Calculated properties

According to PET-MAD-S 1.6 (machine-learned potential), Si3C5 [P-43m, cubic] has a unit cell volume (Z = 1) of 72.91 Å³ and a volume per atom of 9.114 Å³. According to r2SCAN+rVV10, Sc3Si4Bi3 [Pmmn, orthorhombic] has a unit cell volume of 426.8 Å³ and a number of atoms in the cell of 20.